crystal  space group  case  experiment  functional  result
Ta4Sn  C2/m, #12  -  -  DFT (r2SCAN)  states at Fermi level with spin-orbit coupling 0.86 per eV per atom
Pnma LaLuO3(100) on Pnma Na2S5(110)  -  -  -  r2SCAN+rVV10 with HSE06 band edges  valence offset (film less substrate) -0.750 eV; conduction offset (film less substrate) 3.03 eV
monoclinic tungsten trioxide  P21/c, #14  -  band gap 2.7 eV (n-type)  hybrid DFT (HSE06)  calculated band gap 2.9 eV
CaBi2Se4  R-3m, #166  600 K  -  r2SCAN+rVV10  frequency below which heat is carried in 100 nm grains (50%) 42 cm-1; frequency below which heat is carried in 100 nm grains (90%) 114 cm-1
Fe3Co2Pt  P-3m1  (10-10) surface, 10.5 Å film  -  DFT (PBEsol)  density of states within about 0.2 eV of the Fermi level 0.853 states/eV per atom; spin polarisation near the Fermi level -61.45 %
strontium orthosilicate (Sr2SiO4)  Pna21, #33  temperature: 300  -  Boltzmann equation in PET-MAD, on a structure that the potential relaxed and DFT didn't  mean lattice thermal conductivity at 300 K by the Boltzmann equation in a learned potential 0.91 W/(m K); lattice thermal conductivity in its best direction at 300 K by the Boltzmann equation in a learned potential 1.04 W/(m K); lattice thermal conductivity in its worst direction at 300 K by the Boltzmann equation in a learned potential 0.77 W/(m K); ratio of the best direction's lattice thermal conductivity to the worst's at 300 K by the Boltzmann equation in a learned potential 1.35; mean lattice thermal conductivity with one isotope of each element at 300 K by the Boltzmann equation in a learned potential 0.91 W/(m K); mean width of the phonons, as a share of their frequency, at 300 K by the Boltzmann equation in a learned potential 4.90 %
Rb2NaCrOF5  Fmm2  -  -  r2SCAN+U  energy above hull 74 meV/atom; density 4.03 g/cm³
AgV2Cl8  C2/m, #12  -  -  hybrid DFT (HSE06)  calculated band gap 0.0 eV
YScUO6  P-31c, #163  -  -  hybrid DFT (HSE06)  calculated band gap 3.9 eV
Pb2Bi2Te2Se3  P-3m1  scheme: MBD-FI, parts: layers  -  HSE06+MBD-FI (on r2SCAN+rVV10's structures)  exfoliation energy in HSE06+MBD-FI 14.2 meV/Å²
GaSnS3  P21, #4  -  -  r2SCAN+rVV10  resistivity times mean free path along worst axis 448 ×10⁻¹⁶ Ω m²
LaInSb2  P4/mmm, #123  -  -  r2SCAN+rVV10  elastic constant (C11) 75.8 GPa; elastic constant (C12) 45.3 GPa; elastic constant (C13) 53.1 GPa; elastic constant (C33) 83.6 GPa; elastic constant (C44) 34.3 GPa; elastic constant (C66) 8.3 GPa
Sn3Si3C8  R3m, #160  -  -  DFT (r2SCAN)  formation energy 0.7 eV per atom
La3PdCu2In3  P-62m, #189  -  -  DFT (r2SCAN)  shear modulus 24.4 GPa; Young's modulus 65.8 GPa; Poisson ratio 0.35; density 7.69 g/cm³; hydrostatic bulk modulus 69.9 GPa; universal anisotropy index 2.7
MgGa2SnAs4  I-42m, #121  Zn_{Ga}, under the most favorable growth conditions for the defect  -  r2SCAN+rVV10 with HSE06 band edges  formation energy with Fermi level at valence band top (charge 0) 0.89 eV; formation energy with Fermi level at valence band top (charge -1) 0.92 eV
1T-chromium ditelluride  P-3m1, #164  nanosheet, number of layers: 2  -  DFT-LDA  net magnetic moment 0.8 μB per atom